Simulation summary

Within r2SCAN with HSE06 band edges, MoNi3 in contact with AlN (000-1) (remark: this method failed its lab check) is found to have an E_c − E_F at the interface of 3.29 eV and an E_F − E_v at the interface of 2.32 eV. Within r2SCAN+rVV10 with HSE06 band edges, hexagonal BaAgSb (0001) covered by trigonal PdTe2 (0001) (remark: this method failed a lab check: a barrier's change between two metals on one substrate) is found to have an E_c − E_F at the interface of 0.848 eV and an E_F − E_v at the interface of -0.493 eV. monolayer arsenene on Cr(110) was studied in r2SCAN+rVV10 with HSE06 band edges (remark: this method failed a lab check: a barrier's change between two contacts, against spectra), where its E_c − E_F at the interface equals 0.865 eV and its E_F − E_v at the interface equals 1.24 eV. Pnma FeB(001) on I41/a BaWO4(001) was studied in r2SCAN+rVV10 with HSE06 band edges (remark: this method failed a lab check: a barrier's change between two metals on one substrate), where its E_c − E_F at the interface equals 1.83 eV and its E_F − E_v at the interface equals 4.38 eV. Ccce AuSn4(010) on P41212 SiO2(100) was studied in r2SCAN+rVV10 with HSE06 band edges (remark: this method failed a lab check: a barrier's change between two metals on one substrate), where its E_c − E_F at the interface equals 3.77 eV and its E_F − E_v at the interface equals 3.78 eV. Pt on GaP(110) was studied in r2SCAN with HSE06 band edges (remark: this method failed a lab check: a barrier's change between two contacts on one III–V crystal; this method failed a lab check: a barrier's change between two nitrides or other such compounds on Si or Ge), where its E_c − E_F at the interface equals 1.42 eV and its E_F − E_v at the interface equals 0.81 eV. Experimentally, Pt on GaP has a Schottky barrier for electrons of 1.45 eV (300 K, n-type, chemically etched surface, photoresponse) and a Schottky barrier for holes of 0.84 eV ((110) face, laterally homogeneous, image-force corrected, I/V). Fm-3m Ni(110) on F-43m GaSb(110) was studied in r2SCAN+rVV10 with HSE06 band edges (remark: this method failed a lab check: a barrier's change between two metals on one substrate), where its E_c − E_F at the interface equals 0.46 eV and its E_F − E_v at the interface equals 0.16 eV. tetragonal Ba2ZnN2 (001) covered by tetragonal RuO2 (100) was studied in r2SCAN+rVV10 with HSE06 band edges (remark: this method failed a lab check: a barrier's change between two metals on one substrate), where its E_c − E_F at the interface equals 0.96 eV and its E_F − E_v at the interface equals 0.22 eV. BaSi in contact with Si (001), with interfacial P was studied in r2SCAN with HSE06 band edges (remark: this method failed its lab check), where its E_c − E_F at the interface equals 0.30 eV and its E_F − E_v at the interface equals 0.82 eV. Within r2SCAN with HSE06 band edges, HfPd3 in contact with GaN (000-1) (remark: this method failed its lab check) is found to have an E_c − E_F at the interface of 0.69 eV and an E_F − E_v at the interface of 2.46 eV. tetragonal Cs2HgO2 (001) covered by tetragonal Mo2N (001) was studied in r2SCAN+rVV10 with HSE06 band edges (remark: this method failed a lab check: a barrier's change between two metals on one substrate), where its E_c − E_F at the interface equals 2.72 eV and its E_F − E_v at the interface equals 0.69 eV. YAg in contact with AlN (000-1) was studied in r2SCAN with HSE06 band edges (remark: this method failed its lab check), where its E_c − E_F at the interface equals 2.26 eV and its E_F − E_v at the interface equals 3.35 eV. Within r2SCAN+rVV10 with HSE06 band edges, P6/mmm LaGa2(10-11) on P63/mmc BaAgP(10-12) (remark: this method failed a lab check: a barrier's change between two metals on one substrate) is found to have an E_c − E_F at the interface of 0.34 eV and an E_F − E_v at the interface of 0.39 eV. rhombohedral LaCuO2 (11-20) covered by cubic Al (110), fit 3 was studied in r2SCAN+rVV10 with HSE06 band edges (remark: this method failed a lab check: a barrier's change between two metals on one substrate), where its E_c − E_F at the interface equals 0.988 eV and its E_F − E_v at the interface equals 2.83 eV. cubic InP (100) covered by cubic Fe3O4 (100), fit 2 was studied in r2SCAN+rVV10 with HSE06 band edges (remark: this method failed a lab check: a barrier's change between two metals on one substrate), where its E_c − E_F at the interface equals 0.416 eV and its E_F − E_v at the interface equals 0.965 eV. Within r2SCAN+rVV10 with HSE06 band edges, Fm-3m Pb(100) on Pm-3m SrTiO3(100) (remark: this method failed a lab check: a barrier's change between two metals on one substrate) is found to have an E_c − E_F at the interface of 0.275 eV and an E_F − E_v at the interface of 3.06 eV.